Simulation summary

At the G0W0 with the Wannier-Mott model (from r2SCAN) level, GeSe2 in I-42d (remark: with the binding by the Wannier-Mott model) shows a calculated G0W0+BSE optical gap of 3.00 eV and a lowest direct exciton energy (G0W0+BSE) of 3.06 eV. As measured, GeSe2 (amorphous) has an optical gap of 2.18 eV (298 K, Tauc gap).